| crystal | symmetry | theory | remark | magnetic moment per formula unit [μB] |
|---|---|---|---|---|
| Ca3Rh(CN)3 | No. 176 | DFT-r2SCAN | - | 0.00 |
| Li3YMn2Zr2N6 | No. 7 | DFT-r2SCAN | - | 0.00 |
| CsCrBrCl2 | No. 127 | r²SCAN+U+rVV10 | - | 4.0 |
| Cs3CoO4 | No. 42 | r²SCAN+U | - | 0.00 |
| FeMoSi2 | P21 | r²SCAN+rVV10 | other calculations of this phase find no net moment | 1.80 |
| Y3CdN | Imma | DFT-r2SCAN | - | 0.00 |
| dysprosium disulfide | No. 14 | r²SCAN+rVV10 | 4f moments left out | 0.00 |
| yttrium monobromide | No. 11 | r²SCAN+rVV10 | - | 0.3 |